Simulation summary

formula, space group, method, remark, result
ordered CdS₀.₅Se₀.₅, #129, vdW-DF, -, unit cell volume 190.0 Å³; number of atoms in the cell 8; volume per atom 23.75 Å³
BeNiSiY, #63, PBEsol, -, volume of the unit cell (16 atoms) 238.6 Å³
Pb2SSe, R-3m, revPBE, -, unit cell volume (hexagonal axes) 355.0 Å³; number of formula units Z 3
As₂PtRb₅, #194, r²SCAN+rVV10, -, cell volume 584.6 Å³; number of formula units Z 2; volume per atom 36.54 Å³
BaCuGe₂Sn, #107, r2SCAN, -, volume of the conventional unit cell (Z = 2) 232.4 Å³
B2 MnNi, -, MEAM (force field), not the ground state, volume of the unit cell 23.36 Å³; number of atoms in the cell 2
NaPdPb, Fmmm, PBEsol, -, cell volume V (24 atoms) 525.4 Å³
Cs3AsTe3, C2/m, r²SCAN+rVV10, -, cell volume 1392 Å³; number of formula units Z 4; volume per atom 49.72 Å³
Fe₆GaSi, #187, r2SCAN, -, cell volume 94.73 Å³; number of formula units Z 1
Al₂Co₃InIr₃Sc₃, #44, LDA, -, volume of the conventional unit cell 338.2 Å³; number of formula units Z 2
BaBiBrSe₂, #107, SevenNet-l3i5 (machine-learned potential), doubtful: it relaxed to a cell whose proportions differ from the given one's by over 8%, volume of the unit cell 423.3 Å³; number of formula units Z 2
Br₃FU, #12, r²SCAN+rVV10, -, unit-cell volume (Z = 4) 584.8 Å³
AgCuAl2Te4, I-42m, r2SCAN, -, unit cell volume (Z = 2) 462.9 Å³
copper cadmium germanium selenide (Cu₂CdGeSe₄), #1, PBEsol, -, volume of the unit cell 363.8 Å³; number of atoms in the cell 16; volume per atom 22.74 Å³
Ge₂Hf₂Zr, #127, PET-OMat-S (machine-learned potential), -, unit cell volume 191.8 Å³; number of formula units Z 2; volume per atom 19.18 Å³
PS₄Sr, #2, PBEsol, -, volume of the unit cell 292.2 Å³; number of atoms in the cell 12; volume per atom 24.35 Å³
face-centered cubic thulium, -, r2SCAN, -, unit-cell volume (4 atoms) 120.3 Å³
GaInMgTe₄, #82, r²SCAN+rVV10, -, unit-cell volume (Z = 2) 465.8 Å³
AgGe₃SbTe₅, #160, r²SCAN+rVV10, -, "volume of the unit cell (hexagonal axes, Z = 3) 815.7 Å³"
Cu₂Pt₃, #166, HSE06, -, "volume of the conventional unit cell (hexagonal axes, 15 atoms) 210.4 Å³; volume per atom 14.02 Å³"
KNaTe, #189, PBEsol, -, unit cell volume (9 atoms) 321.3 Å³
ordered Na₀.₅Li₀.₅WO₂, #12, PBEsol, -, unit cell volume (16 atoms) 159.3 Å³
Br₃SbSr₃, #221, r²SCAN+SOC, -, volume of the conventional unit cell 265.8 Å³; number of atoms in the cell 7
GeLa₂MgO₆, #148, LDA, -, cell volume V (hexagonal axes) 341.6 Å³; number of atoms in the cell 30; volume per atom 11.39 Å³
BiCs₂I₆In, #146, r2SCAN, doubtful, volume of the unit cell (hexagonal axes) 1482 Å³; number of atoms in the cell 30
Cu₂PtTi, #65, PBEsol, -, conventional cell volume 107.4 Å³; number of formula units Z 2; volume per atom 13.42 Å³
Cd2Pb, Fm-3m, vdW-DF-cx, -, unit cell volume 343.3 Å³; number of formula units Z 4
AlNi₂, #62, EAM (force field), doubtful: it relaxed to a cell whose proportions differ from the given one's by over 8%, unit cell volume (12 atoms) 151.4 Å³; volume per atom 12.62 Å³
GeSn4C, Cm, r²SCAN+SOC, -, unit-cell volume 308.5 Å³; number of formula units Z 2
Cs₂Gd₆N₂Te₇, #12, r²SCAN+rVV10, -, volume of the conventional unit cell (34 atoms) 1130 Å³
Ba2Co2O5, P21/c, r²SCAN+U, -, conventional cell volume (18 atoms) 284.6 Å³
AsSU, #129, r2SCAN, -, conventional cell volume (6 atoms) 128.6 Å³